According to r2SCAN, Sc2PdGe (P21/m, no. 11) has a width of the hyperbolic region of 0.00 eV and a mean imaginary dielectric constant ε₂ due to interband transitions at wavelengths of 800 to 2500 nm of 35. According to r2SCAN, BaRh2Zn3 (P6/mmm, no. 191) has a width of the hyperbolic region of 0.00 eV and a mean imaginary dielectric constant ε₂ due to interband transitions at wavelengths of 800 to 2500 nm of 30. At the r2SCAN level, Ag3ScSb3Se8 (R-3m) shows a width of the hyperbolic region of 0.00 eV and a mean imaginary dielectric constant ε₂ due to interband transitions at wavelengths of 800 to 2500 nm of 6.2. At the r2SCAN level, Pd2ZnBi (P4/mmm, no. 123) shows a width of the hyperbolic region of 0.00 eV and a mean imaginary dielectric constant ε₂ due to interband transitions at wavelengths of 800 to 2500 nm of 34. At the r2SCAN level, Sr2Pt3AgAs4 (P-4m2, no. 115) shows a width of the hyperbolic region of 0.00 eV and a mean imaginary dielectric constant ε₂ due to interband transitions at wavelengths of 800 to 2500 nm of 31. According to r2SCAN, Ba6Au5Ge (Cmmm, no. 65) has a width of the hyperbolic region of 0.00 eV and a mean imaginary dielectric constant ε₂ due to interband transitions at wavelengths of 800 to 2500 nm of 27. According to r2SCAN, SrPdAuSn2 (P4/nmm, no. 129) has a width of the hyperbolic region of 0.00 eV and a mean imaginary dielectric constant ε₂ due to interband transitions at wavelengths of 800 to 2500 nm of 30. According to r2SCAN+U, MnIO2 (R-3m, no. 166) has a width of the hyperbolic region of 0.64 eV and a mean imaginary dielectric constant ε₂ due to interband transitions at wavelengths of 800 to 2500 nm of 15. According to r2SCAN, Y2IrAuIn4 (Amm2, no. 38) has a width of the hyperbolic region of 0.00 eV and a mean imaginary dielectric constant ε₂ due to interband transitions at wavelengths of 800 to 2500 nm of 28. According to r2SCAN, Ni3Si2 (Pnma) has a width of the hyperbolic region of 0.00 eV and a mean imaginary dielectric constant ε₂ due to interband transitions at wavelengths of 800 to 2500 nm of 40. According to r2SCAN, La3Ni (Pnma, no. 62) has a width of the hyperbolic region of 0.00 eV and a mean imaginary dielectric constant ε₂ due to interband transitions at wavelengths of 800 to 2500 nm of 57. At the r2SCAN level, CaLaPd10 (Pmmm, no. 47) shows a width of the hyperbolic region of 0.00 eV and a mean imaginary dielectric constant ε₂ due to interband transitions at wavelengths of 800 to 2500 nm of 36. At the r2SCAN level, ScIrGa4 (Cmcm) shows a width of the hyperbolic region of 0.00 eV and a mean imaginary dielectric constant ε₂ due to interband transitions at wavelengths of 800 to 2500 nm of 39. According to r2SCAN, Pd3Ge2 (Cmcm, no. 63) has a width of the hyperbolic region of 0.00 eV and a mean imaginary dielectric constant ε₂ due to interband transitions at wavelengths of 800 to 2500 nm of 33. At the r2SCAN level, LaMgPd2Si2 (P-3m1, no. 164) shows a width of the hyperbolic region of 0.00 eV and a mean imaginary dielectric constant ε₂ due to interband transitions at wavelengths of 800 to 2500 nm of 24. At the r2SCAN level, Ca2Cu5Al5 (Pmmm, no. 47) shows a width of the hyperbolic region of 0.00 eV and a mean imaginary dielectric constant ε₂ due to interband transitions at wavelengths of 800 to 2500 nm of 29.